First-principles data

InSiSe3 (P-31m, No. 162) by DFT (r2SCAN) -> unit cell volume (10 atoms) 262.1 Å³, volume per atom 26.21 Å³
tetragonal potassium superoxide (I4/mmm, No. 139) by r2SCAN0 -> unit cell volume (Z = 2) 101.0 Å³
NaBaTiBiO6 (F-43m, No. 216) by DFT (PBEsol) -> unit cell volume (40 atoms) 529.8 Å³
bismuth ferrite (R3c, No. 161) by PET-OMat-S (machine-learned potential) (remark: not the ground state) -> unit cell volume (hexagonal axes, Z = 6) 388.1 Å³
NaLuRuH6 (F-43m) by DFT (PBEsol) -> unit cell volume 319.8 Å³, number of atoms in the cell 36
intermetallic Na2AgGaBi2 (P3m1, No. 156) by r2SCAN+rVV10 -> unit cell volume 152.5 Å³, number of atoms in the cell 6
intermetallic Pd9InSn2 (P4/mmm, No. 123) by DFT (r2SCAN) -> unit cell volume 193.0 Å³, number of formula units Z 1
La2PdGa3 (Fmmm) by r2SCAN+rVV10 -> unit cell volume (48 atoms) 1110 Å³
YSbTe (Pnma, No. 62) by r2SCAN+rVV10 -> unit cell volume 338.6 Å³, number of atoms in the cell 12
C5Si3 (Amm2, No. 38) by DFT-LDA -> unit cell volume 150.0 Å³, number of formula units Z 2
BaZn2S3 (barium zinc sulfide) (Cmcm, No. 63) by DFT (r2SCAN) -> unit cell volume (24 atoms) 571.2 Å³, volume per atom 23.80 Å³
ThHfTe2F4 (P4mm) by r2SCAN+D4 -> unit cell volume 162.7 Å³, number of atoms in the cell 8
La3CTe (Pnma, No. 62) by DFT (PBEsol) -> unit cell volume 524.2 Å³, number of atoms in the cell 20, volume per atom 26.21 Å³
K3PbRh3O8 (potassium lead rhodium oxide) (R-3m, No. 166) by DFT (r2SCAN) -> unit cell volume (hexagonal axes, 45 atoms) 627.3 Å³
TiTa4S10 (P-1) by DFT (r2SCAN) -> unit cell volume (15 atoms) 307.5 Å³
RhI3 (C2/m) by r2SCAN+rVV10 -> unit cell volume (16 atoms) 520.8 Å³